DFT results

When CsCuSe in P63/mmc is calculated with DFT-HSE06, the calculated electronic band gap is 1.47 eV.
We ran DFT-PBEsol on RuMo3Si8 in Cmmm (-2% uniaxial strain along [010]) and found that its lattice constant a is 6.877 Å, its cell parameter along the b axis is 14.51 Å, its c-axis lattice parameter is 3.559 Å, its ρ_calc is 5.737 g/cm3, its average nearest-neighbor distance is 2.483 Å and its shortest bond length from Si to its first coordination sphere is 2.467 Å.
We ran DFT-PBEsol on greenockite (CdS) (+1.5% biaxial strain in the (0001) plane, other dimensions held) and found that its total energy per atom referenced to zero strain is 3.978 meV atom⁻¹ and its mean in-plane stress σ∥ (positive = tensile) is 1.966 GPa.
As measured, MoO3 (Pnma) has a refractive index of 2.3. We ran r2SCAN, of the electrons alone, at long wavelengths on MoO3-II and found that its refraction index is 2.191 and its n_max − n_min is 0.394.
We ran DFT-r2SCAN on LuOBr in P4/nmm and found that its ρ_calc is 7.38 g/cm3 and its E_coh is 5.97 eV atom⁻¹.
We ran DFT-HSE06 on LuHfNbO6 in Cc and found that its calculated min. direct gap is 5.20 eV, its ρ_calc is 8.26 g/cm3 and its signed distance to the hull of all other phases (positive above) is 52 meV atom⁻¹.
We ran PBE+D3(BJ) on a 2D slab of β-GaS (3 layers) and found that its cleaving energy is 0.29 J/m^2.
When Zr5Sn4 in P63/mcm is calculated with PBEsol, quasi-harmonic to first order, the PBEsol coefficient of linear thermal expansion (CLTE) at 300 K, averaged over the three axes is 9.0 ppm/°C, the average linear thermal expansion coefficient from 300 to 1000 K calculated with PBEsol is 9.4 ppm/°C, the Grüneisen γ (PBEsol, 300 K) is 1.64 and the αV BT (300 K, PBEsol) is 3.04 MPa/K.
When the (001) surface of Tb2W2Ge2C in C2/m is calculated with RPBE, the H adsorption energy (RPBE) is -0.62 eV, the N adsorption energy (RPBE) is -0.29 eV and the RPBE adsorption energy difference E_ads(H) − E_ads(N) is -0.33 eV.
We ran DFT-r2SCAN on Zr10Pb3Bi5 in P-62m and found that its ΔEf is -0.41 eV atom⁻¹.
We ran r2SCAN+rVV10 on CsSnBr2Cl in P4/mmm and found that its ρ_calc is 4.03 g/cm3, its signed distance to the hull of all other phases (positive above) is 14 meV atom⁻¹ and its E_coh is 3.17 eV atom⁻¹.
When W2CSi in P-6m2 is calculated with WC, the calculated electronic band gap is 0.00 eV.
We ran DFT-PBE on ordered In0.5Ga0.25Al0.25Sb in Cm and found that its lattice constant a is 15.05 Å, its cell parameter along the b axis is 4.542 Å, its c-axis lattice parameter is 7.880 Å, its ρ_calc is 5.090 g/cm3, its average nearest-neighbor distance is 2.739 Å and its lattice parameter β (conventional cell) is 99.97 deg.
When SrGdMnO4 in I4mm is calculated with r2SCAN+U+rVV10, the ΔEf is -3.00 eV atom⁻¹.
We ran DFT-r2SCAN on ZnBeTe2 in P-4m2 and found that its net magnetic moment μ is 0.00 μB per atom.
We ran DFT-r2SCAN on K4MnO3I2 in C2/m and found that its atomic volume is 31.1 Å^3/atom.